Simulation summary

Compound, Symmetry, Theory, Result
Cs1 F4 Rb3, Pm-3m, GGA-PBEsol, unit-cell volume 186.6 Å³; number of formula units Z 1
Mo3 Ti1, Pm-3n, MACE-MPA-0 (machine-learned potential), unit-cell volume (8 atoms) 126.9 Å³
Fe4 Ni5 Pt4, I4/m, r2SCAN meta-GGA, unit-cell volume (26 atoms) 329.9 Å³; volume per atom 12.69 Å³
VCl3, R-3, r2SCAN+rVV10, unit-cell volume (hexagonal axes) 551.3 Å³; number of formula units Z 6; volume per atom 22.97 Å³
Al1 Ga2 O6 Sc1, R3, r2SCAN meta-GGA, unit-cell volume (hexagonal axes) 294.3 Å³; number of formula units Z 3; volume per atom 9.810 Å³
Hf1 Mo1 N2, P-6m2, GGA-PBE, unit-cell volume 43.64 Å³; number of formula units Z 1
Li2 O1, Fm-3m, GGA-PBE, unit-cell volume 102.2 Å³; number of atoms in the cell 12; volume per atom 8.514 Å³
Ga2NP, R3m, r2SCAN meta-GGA, unit-cell volume (hexagonal axes) 374.0 Å³; number of atoms in the cell 24; volume per atom 15.58 Å³
Cl4 I2 In1 Na3, P-1, HSE06 hybrid DFT, unit-cell volume 300.4 Å³; number of formula units Z 1
As2 Sr1 Zn2, P-3m1, DFT-LDA, unit-cell volume (5 atoms) 105.8 Å³
orthorhombic AgNO3, -, r2SCAN+rVV10, unit-cell volume (40 atoms) 488.4 Å³
Co2 Ni1 Pd1, P-6m2, MACE-MPA-0 (machine-learned potential), unit-cell volume 49.12 Å³; number of formula units Z 1